First-principles data

With PBEsol, we obtain for cubic AgCuAuSn [F4̄3m] a unit cell volume of 273.2 Å³ and a number of formula units Z of 4.
Calculations on orthorhombic Ca₄GeSi [Pmc2₁] with r2SCAN+rVV10 yield a unit cell volume (12 atoms) of 328.1 Å³.
Calculations on orthorhombic KHfF₅ [Cmcm] with r2SCAN yield a unit cell volume of 479.9 Å³, a number of formula units Z of 4 and a volume per atom of 17.14 Å³.
With r2SCAN+rVV10, we obtain for orthorhombic ZnSiN₂ [Pna2₁] a unit cell volume of 163.5 Å³, a number of formula units Z of 4 and a volume per atom of 10.22 Å³.
With r2SCAN+rVV10, we obtain for monoclinic LiCa₂CeTe₄ [P2/m] a unit cell volume (8 atoms) of 252.8 Å³ and a volume per atom of 31.60 Å³.
Calculations on monoclinic C₇H₇ClN₂O₃ [C2/c] with r2SCAN+rVV10 yield a unit cell volume (160 atoms) of 1685 Å³ and a volume per atom of 10.53 Å³.
Calculations on tetragonal In₄SiS₄ [P4̄2₁c] with PBE yield a unit cell volume (Z = 2) of 536.6 Å³.
With SevenNet-0+D3(BJ) (machine-learned potential), we obtain for monoclinic HfSn₃S₃Se₅ [Pm] a unit cell volume (12 atoms) of 290.8 Å³.